[r2SCAN + SOC] monoclinic Ag₂CdS₄Sn (Pm), holes (remark: The undoped crystal's own electrons and holes change the coefficient by 10 μV/K or more up to 10²⁰ per cm³ at 300 K, up to 10²⁰ at 600 K and up to 10²⁰ at 900 K, and the second set's often at heavier doping and lower temperature too. Those values, of which some even have their sign reversed, hang on the gap, and on giving electrons and holes the same relaxation time. r2SCAN can close a real gap. HSE06 gives these bands a gap of 0.41 eV): thermopower at 600 K for a doping level of 1e+18 cm⁻³ = -36 μV K⁻¹, thermopower at 600 K for a doping level of 1e+19 cm⁻³ = -15 μV K⁻¹, thermopower at 600 K for a doping level of 1e+20 cm⁻³ = 126 μV K⁻¹, thermopower at 600 K for a doping level of 1e+21 cm⁻³ = 95 μV K⁻¹
[r2SCAN + SOC] rhombohedral Sc₂Te₃ (R3̄), n-type conduction (remark: The undoped crystal's own electrons and holes change the coefficient by 10 μV/K or more up to 10¹⁹ per cm³ at 300 K, up to 10²⁰ at 600 K and up to 10²⁰ at 900 K, and the second set's often at heavier doping and lower temperature too. Those values, of which some even have their sign reversed, hang on the gap, and on giving electrons and holes the same relaxation time. r2SCAN usually makes a gap too narrow. HSE06 gives these bands a gap of 0.56 eV): thermopower at 600 K for a doping level of 1e+18 cm⁻³ = 111 μV K⁻¹, thermopower at 600 K for a doping level of 1e+19 cm⁻³ = 28 μV K⁻¹, thermopower at 600 K for a doping level of 1e+20 cm⁻³ = -278 μV K⁻¹, thermopower at 600 K for a doping level of 1e+21 cm⁻³ = -122 μV K⁻¹
[DFT-HSE06] cubic DySb (Fm3̄m), holes: thermopower at 600 K for a doping level of 1e+18 cm⁻³ = -9 μV K⁻¹, thermopower at 600 K for a doping level of 1e+19 cm⁻³ = -9 μV K⁻¹, thermopower at 600 K for a doping level of 1e+20 cm⁻³ = -7 μV K⁻¹, thermopower at 600 K for a doping level of 1e+21 cm⁻³ = 8 μV K⁻¹
[r2SCAN + SOC] orthorhombic Cu₂GeTe₃ (Imm2), n-type conduction (remark: The undoped crystal's own electrons and holes change the coefficient by 10 μV/K or more up to 10²⁰ per cm³ at 300 K, up to 10²¹ at 600 K and up to 10²¹ at 900 K, and the second set's often at heavier doping and lower temperature too. Those values, of which some even have their sign reversed, hang on the overlap, and on giving electrons and holes the same relaxation time. r2SCAN can close a real gap): thermopower at 600 K for a doping level of 1e+18 cm⁻³ = -1 μV K⁻¹, thermopower at 600 K for a doping level of 1e+19 cm⁻³ = -2 μV K⁻¹, thermopower at 600 K for a doping level of 1e+20 cm⁻³ = -6 μV K⁻¹, thermopower at 600 K for a doping level of 1e+21 cm⁻³ = -29 μV K⁻¹